Task: estimate the PBEsol result for monoclinic Ag$_2$HgGeS$_2$Te$_2$ (C2, no. 5) (ε = -4.5% along [010], all other strain components zero) (remark: without LO-TO splitting).
Answer: highest phonon wavenumber at q = 0 (without LO–TO splitting) 367 1/cm

Q: What does r2SCAN give for tetragonal Ti$_4$SiB (P4/mcc, no. 124)?
A: The principal EFG component V$_{zz}$ at the Ti site is 2.54 ×10²¹ V/m², the EFG asymmetry (Ti) is 0.10, the Ti quadrupolar coupling constant C$_Q$ (absolute value) is 15.2 MHz, the highest pure quadrupole resonance frequency of titanium is 3.25 MHz, the principal EFG component V$_{zz}$ at the Si site is 3.52 ×10²¹ V/m² and the EFG asymmetry (Si) is 0.00.

Task: estimate the r²SCAN+D3(BJ) result for monoclinic C$_2$H$_3$AgClN (P2$_1$/m, no. 11) (P = 0.5 GPa).
Answer: V/N 12.8 A^3/atom

Task: estimate the r²SCAN+U result for Cs3CrF7 (Pbam).
Answer: second-order elastic constant C$_{11}$ 30.2 GPa, second-order elastic constant C$_{12}$ 23.0 GPa, second-order elastic constant C$_{13}$ 22.4 GPa, second-order elastic constant C$_{22}$ 30.0 GPa, second-order elastic constant C$_{23}$ 22.1 GPa and second-order elastic constant C$_{33}$ 43.2 GPa